Computed values

With HSE, we obtain for monoclinic Ca₃HfV₁₂O₃₂ (calcium hafnium vanadium oxide) in C2/m, monoclinic a formation energy of -2.69 eV atom⁻¹.
With r2SCAN+rVV10, we obtain for trigonal Sc₆Ga₂O (scandium gallium oxide) in P3̄m1, trigonal a formation energy of -1.10 eV atom⁻¹.
With r²SCAN, we obtain for tetragonal ScNiAs₂ (scandium nickel arsenide) in I4/mmm, tetragonal a formation energy of -0.81 eV atom⁻¹.
With OFR2, we obtain for tetragonal intermetallic CaLiGa₃ in I4̄m2, tetragonal (remark: doubtful: it includes the strain energy of another functional's geometry) a formation energy of -0.44 eV atom⁻¹.
With r2SCAN+rVV10, we obtain for tetragonal AlIn₂AgAs₂Te₂ in P4̄m2, tetragonal a formation energy of -0.37 eV atom⁻¹.
Calculations on monoclinic NaNpCl₆ (sodium neptunium chloride) in C2/m, monoclinic with r2SCAN+rVV10 yield a formation energy of -1.93 eV atom⁻¹.
With r2SCAN+rVV10, we obtain for ZnCo2O4 in Fd-3m a formation energy of -1.55 eV atom⁻¹.
Calculations on triclinic intermetallic ZnGa₂Al₃ in P1̄, triclinic with r²SCAN yield a formation energy of 0.08 eV atom⁻¹.
With r²SCAN, we obtain for tetragonal intermetallic HfCo₃Al₂ in P4/mmm, tetragonal a formation energy of -0.43 eV atom⁻¹.
Calculations on tetragonal Rb₇O₂Br₃ in I4/mmm, tetragonal with r2SCAN+rVV10 yield a formation energy of -1.55 eV atom⁻¹.
Calculations on rhombohedral ordered GaAs₀.₂₅Sb₀.₇₅ in R3m, rhombohedral with TPSS (remark: doubtful: it includes the strain energy of another functional's geometry) yield a formation energy of -0.16 eV atom⁻¹.
Calculations on orthorhombic Sn₂Nb₂Zr₂ScSi in Ima2, orthorhombic with r²SCAN yield a formation energy of -0.59 eV atom⁻¹.
With r²SCAN, we obtain for hexagonal Ba₂Mg₁₂Si₇ (barium magnesium silicide) in P6̄, hexagonal a formation energy of -0.29 eV atom⁻¹.
Calculations on tetragonal Ba₄Zn₃AgGe₄ (barium zinc silver germanide) in I4̄2m, tetragonal with GGA-PBEsol yield a formation energy of -0.48 eV atom⁻¹.
With r²SCAN, we obtain for YIrGa4 in Cmcm a formation energy of -0.65 eV atom⁻¹.
Calculations on rhombohedral SrPtSi₂ (strontium platinum silicide) in R3̄m, rhombohedral with r²SCAN yield a formation energy of -0.78 eV atom⁻¹.